DFT results

Fe3CoB2 (Fmm2)
functional: hybrid DFT (HSE06)
magnetization M: 1.66 μ_B/atom

rhombohedral Fe6CoRu (R-3m)
functional: DFT (r2SCAN)
magnetization M: 2.38 μ_B/atom

manganese germanium diphosphide chalcopyrite
functional: RPBE
remark: in its own antiferromagnetic order
magnetization M: 0.00 μ_B/atom

trigonal Ge3I4Br2 (P-3m1)
functional: r2SCAN+D4
magnetization M: 0.00 μ_B/atom